DFT-r2SCAN gives BIBO (BiB3O6) a static permittivity of 8.6. Measurements on it find a static permittivity of 13.8 (α, single crystal, 298 K, component eps33, constant stress).